First-principles data

Task: estimate the DFT (PBEsol) result for titanium niobium indium nitride (Ti3NbIn2N2) (P3m1).
Answer: total spin moment 0.00 μB/formula unit

Task: estimate the r2SCAN meta-GGA result for TiRuSi (Pnma).
Answer: total spin moment 0.00 μB/formula unit

Task: estimate the r2SCAN meta-GGA result for phase II Na2SO4.
Answer: total spin moment 0.00 μB/formula unit

Task: estimate the r2SCAN meta-GGA result for the Ba-Ca compound Ba4Ca5 (I4/mmm).
Answer: total spin moment 0.00 μB/formula unit